Simulation summary

## monoclinic PbPoO₃ (space group Cc)
HSE06 with spin-orbit coupling results
band gap with spin-orbit coupling in HSE06: 2.66 eV
spin splitting at the valence edge in HSE06: 34 meV
linear coefficient of the valence edge's spin splitting in HSE06: 0.44 eV Å
share of Rashba's pattern in the valence edge's spins in HSE06: 48 %
share of the valence edge's spins on one axis in HSE06: 99 %
overall share of the valence edge's spins on one axis in HSE06: 99 %